Computed values

r2SCAN+rVV10 gives RbKZn2Sb2 (P-3m1) (at 300 K) a cubic forces at classical thermal displacements percent of harmonic of 22, a four phonon percent of heat carrying phonons scattering of 17 and a tunnelling percent of conductivity of 2.
DFT (r2SCAN) gives Eu3Ta2N6 (I4/mmm) a wavelength (dip in reflectance) of 700 nm and a reflectance (dip in reflectance) of 24 %.